According to GGA-PBE, Pd2Ag3 (P-3m1) has a conventional cell volume (5 atoms) of 94.75 Å³. At the GGA-PBE level, CsGe (Cmcm, no. 63) shows a volume of the unit cell of 333.7 Å³ and a number of atoms in the cell of 8.